Computed values

LaTiAs in P4/nmm
functional: r2SCAN
average Bader volume of La: 26.5 Å³
average Bader volume of Ti: 14.1 Å³
average Bader volume of As: 28.1 Å³

NiTi₂S₄ in Fd3̄m
functional: r2SCAN
interband imaginary permittivity ε″ at 3 eV: 5.1
interband imaginary permittivity ε″ at 5 eV: 5.2

AlPSSe₃ in P1
functional: r²SCANh
calculated lowest direct bandgap: 2.706 eV

Pt₂AgB in Cmcm
functional: r2SCAN
EFG Vzz (Ag): -2.20 ×10²¹ V/m²
asymmetry parameter of the electric field gradient at Ag: 0.55
asymmetry parameter of the electric field gradient at B: 0.23